Simulation summary

formula  space group  functional  Sommerfeld coefficient γ [mJ/(mol K²)]
V4SnO2Se  P-6m2, no. 187  PBEsol+DMFT  9.512
Hf2NbCN2  I4/mmm, no. 139  PBEsol+DMFT  4.374